Simulation summary

C14H10HgN6S2 (C2/c, monoclinic) by r²SCAN+rVV10 => cell volume 1614 Å³, number of formula units Z 4
MoVC2 (P-3m1, trigonal) by PET-OMat-S (machine-learned potential) => cell volume 39.73 Å³, number of formula units Z 1
Ti2NiGe2 (C2/m, monoclinic) by r2SCAN meta-GGA => cell volume 295.0 Å³, number of formula units Z 4
Y2ScAlN4 (R3m, rhombohedral) by PET-OMAD-S (machine-learned potential) => cell volume (hexagonal axes) 287.3 Å³, number of atoms in the cell 24